At the DFT-r2SCAN level, the (001) surface of Sc5RuAl4 (P4/mmm) (ending in Sc over Ru) shows a workfunction of 3.03 eV.
At the r²SCAN+rVV10 level, copper(I) tetrabromoaluminate (P-42c) shows an ω<sub>max</sub> of 415 cm⁻¹, a maximum longitudinal phonon frequency at the Gamma point of 414 cm⁻¹, an average phonon frequency of 148 cm⁻¹, a Debye temp. (from avg. phonon frequency) of 284 K, a maximum phonon gap width Δω<sub>max</sub> of 164 cm⁻¹ and a ZPE of 27.5 meV atom⁻¹.
At the DFT-r2SCAN level, Y<sub>3</sub>Zn<sub>4</sub>Ge<sub>4</sub> (Immm) shows an Y 4d contribution to N(E<sub>F</sub>) in states per eV per Y atom of 0.59, a Zn 3d contribution to N(E<sub>F</sub>) in states per eV per Zn atom of 0.010, a Ge 4s contribution to N(E<sub>F</sub>) in states per eV per Ge atom of 0.009 and a Ge 4p contribution to N(E<sub>F</sub>) in states per eV per Ge atom of 0.13.
At the DFT-r2SCAN level, the (20-1) face of Ti<sub>5</sub>Ru (C2/m) shows a surface energy of 2.25 J/m².